Simulation summary

## Hg2CdZnS4 (space group I-42m)
the Wannier-Mott model (on r2SCAN's masses and permittivity) results
remark: by the Wannier-Mott model
S_1 exciton binding energy on the G₀W₀ band structure: 0.0176 eV